First-principles data

[r2SCAN+rVV10 with HSE06 band edges] Cu2WS4 (001)/Ag2BaS2 (0001) heterojunction: valence band discontinuity ΔEv (positive if higher in Cu2WS4) = -1.01 eV, conduction band discontinuity ΔEc (positive if higher in Cu2WS4) = -0.70 eV
[r2SCAN+rVV10 with HSE06 band edges] InF3 (0001)/Si (111) heterojunction: valence band discontinuity ΔEv (positive if higher in InF3) = -5.42 eV, conduction band discontinuity ΔEc (positive if higher in InF3) = -0.0961 eV
[r2SCAN+rVV10 with HSE06 band edges] XeF2 (101)/Te (10-10) heterojunction: valence band discontinuity ΔEv (positive if higher in XeF2) = -3.45 eV, conduction band discontinuity ΔEc (positive if higher in XeF2) = 0.01 eV
[r2SCAN+rVV10 with HSE06 band edges] SrV2O6 (001)/cubic ZrO2 (111) heterojunction, fit 2: valence band discontinuity ΔEv (positive if higher in SrV2O6) = -0.632 eV, conduction band discontinuity ΔEc (positive if higher in SrV2O6) = -1.42 eV
[r2SCAN+rVV10 with HSE06 band edges] P21/c Ba2TiO4(10-1) on Pa-3 SrN2O6(110): valence band discontinuity ΔEv (positive if higher in Ba2TiO4) = 1.88 eV, conduction band discontinuity ΔEc (positive if higher in Ba2TiO4) = 1.86 eV
[r2SCAN+rVV10 with HSE06 band edges] LiBr (100)/LiI (100) heterojunction: valence band discontinuity ΔEv (positive if higher in LiBr) = -1.37 eV, conduction band discontinuity ΔEc (positive if higher in LiBr) = -0.202 eV
[r2SCAN+rVV10 with HSE06 band edges] CdCN2 (01-12)/cubic CdS (110) heterojunction: valence band discontinuity ΔEv (positive if higher in CdCN2) = 0.647 eV, conduction band discontinuity ΔEc (positive if higher in CdCN2) = 2.13 eV
[r2SCAN+rVV10 with HSE06 band edges] Fm-3m NaI(100) on F-43m TmNiSb(100) (remark: 4f levels left out): valence band discontinuity ΔEv (positive if higher in NaI) = -3.64 eV, conduction band discontinuity ΔEc (positive if higher in NaI) = 0.445 eV
[r2SCAN+rVV10 with HSE06 band edges] I-43d Bi4Ge3O12(100) on I-42m Cu2WS4(001): valence band discontinuity ΔEv (positive if higher in Bi4Ge3O12) = -1.71 eV
[r2SCAN+rVV10 with HSE06 band edges] Fm-3m Rb2PtCl6(110) on F-43m InP(110): valence band discontinuity ΔEv (positive if higher in Rb2PtCl6) = -1.82 eV, conduction band discontinuity ΔEc (positive if higher in Rb2PtCl6) = -0.185 eV
[r2SCAN+rVV10 with HSE06 band edges] P2/c MgWO4(010) on P2/c NiWO4(010): valence band discontinuity ΔEv (positive if higher in MgWO4) = -0.743 eV, conduction band discontinuity ΔEc (positive if higher in MgWO4) = 0.184 eV
[r2SCAN+rVV10 with HSE06 band edges] ZrSiO4 (100)/CdF2 (111) heterojunction: valence band discontinuity ΔEv (positive if higher in ZrSiO4) = 1.19 eV, conduction band discontinuity ΔEc (positive if higher in ZrSiO4) = 2.45 eV